| compound | symmetry | system | method | remark | result |
|---|---|---|---|---|---|
| potassium metaarsenate (KAsO3) | Pbcn | - | r2SCAN | - | hole mass along the a-axis 3.6 m₀ |
| Ba3ScSn2O9 | P-3m1 | - | r2SCAN | - | 11 component of the elastic stiffness tensor in Voigt notation 251 GPa; 12 component of the elastic stiffness tensor in Voigt notation 90.2 GPa; 13 component of the elastic stiffness tensor in Voigt notation 95.0 GPa; 33 component of the elastic stiffness tensor in Voigt notation 254 GPa; 44 component of the elastic stiffness tensor in Voigt notation 87.2 GPa; 14 component of the elastic stiffness tensor in Voigt notation -5.9 GPa |
| bismuth pyrotitanate (Bi2Ti2O7) | C2/m | Al on the Ti site | r²SCAN with HSE06 band edges | further charges may be stable | (−1/+1) charge transition level above the VBM 0.64 eV; (−1/+1) charge transition level below the CBM 3.21 eV |
| Ba2Cu3 | R-3m | - | vdW-DF | doubtful: it includes the strain energy of another functional's geometry | formation energy from the elements -0.12 eV/atom |